DFT results

r2SCAN meta-GGA run on YHfP2 (R-3m) finished: Bader partial charge averaged over Y sites = 1.77 e, Bader partial charge averaged over Hf sites = 1.88 e, Bader partial charge averaged over P sites = -1.82 e
HSE06 hybrid DFT run on 3C-SiC (F-43m), B_C–V_Si pair (remark: B_C–v_Si(-1) can rearrange into a lower defect; shallow levels aren't counted) finished: min. stable charge state = -1 e
r²SCAN+rVV10 run on PbSn5Cl12 (C2/m) finished: enthalpy of formation = -1.16 eV/atom
r2SCAN meta-GGA run on ordered Mg0.5Zn0.5S(10-10) slab (P3m1), top layer MgS, then ZnS, from the bulk band edges finished: VBM depth below vacuum = 5.98 eV
r²SCAN+rVV10 with HSE06 band edges run on monolayer ZrSe2 on Y(0001) (remark: this method failed a lab check: a barrier's change between two contacts, against spectra) finished: n-type Schottky barrier height = 0.252 eV, p-type Schottky barrier height = 0.791 eV
r2SCAN meta-GGA run on Zr10FeSb5 (I422) finished: net magnetization = 0.00 μB/atom
r2SCAN meta-GGA run on ScMn6AlGe5 (P-6m2) finished: shortest Mn–Ge bond length = 2.52 Å, shortest Mn–Al bond length = 2.57 Å, distance between nearest germanium atoms = 2.62 Å, shortest Sc–Ge bond length = 2.81 Å
HSE06 hybrid DFT run on NiCu2Si (I-4m2), neutral V_Ni, 32-atom cell finished: density of electronic states g(E) within roughly 0.4 eV on either side of the Fermi level = 0.285 states/eV per atom